Calculated properties

crystal; symmetry; theory; remark; result
La2RhPtP2; P-6m2; r²SCAN; -; magnetic moment per formula unit 0.00 μB
MgMnTeO6; P312; HSE; not the ground state; net moment per formula unit 3.00 μB
MnRu₂Sn; P4/mmm, tetragonal; HSE; other calculations of this phase find no net moment; magnetic moment per formula unit 3.62 μB
VFe₄Pd; F4̄3m, cubic; r²SCAN; -; magnetic moment per formula unit 8.15 μB
sodium tetrahydridoborate; P6₃mc, hexagonal; r²SCAN; -; magnetic moment 0.00 μB/formula unit
Ce₃Pd₃Bi₄; I4̄3d, cubic; RPBE; in its own antiferromagnetic order; magnetic moment 0.00 μB/formula unit
FeZn2; Cmcm; r²SCAN; -; total magnetic moment 2.5 μB per formula unit
K4InBr4Cl; I4/m; r2SCAN+rVV10; -; total magnetic moment 0.00 μB per formula unit
D022 VPt₃; -; rev-vdW-DF2; other calculations of this phase find no net moment; total spin moment 0.53 μB per formula unit
Hg₂AuSbF₆; R3, rhombohedral; r2SCAN+rVV10; -; magnetic moment 0.00 μB/formula unit
TaZrTi₂O₈; Cmm2, orthorhombic; GGA-PBEsol; another spin order may be lower; magnetic moment 0.97 μB/formula unit
SrEu2NpO6; C2/m; r2SCAN+U; -; net magnetic moment 0.00 μB/formula unit
LaY₂S₄; R3̄m, rhombohedral; r2SCAN+rVV10; -; magnetic moment 0.00 μB/formula unit
CdZrMo₂S₆; P6₃/mcm, hexagonal; r²SCAN; -; magnetic moment per formula unit 0.00 μB
CaHgBi; F4̄3m, cubic; GGA-PBEsol; -; net moment 0.00 μB/formula unit
AuFeIBr₃; P1, triclinic; rev-vdW-DF2; -; magnetic moment 0.00 μB/formula unit